First-principles data

According to r2SCAN, the 119Sn Mössbauer spectrum of BaCaZnSn in F-43m has an isomer shift against CaSnO3 or SnO2 (Sn) of 2.06 mm/s and a quadrupole splitting (Sn) of 0.00 mm/s. At the r2SCAN+U level, Cs2KWF6 (cesium potassium tungsten fluoride) in R-3m shows an energy above hull of 22 meV/atom and a density of 4.82 g/cm³.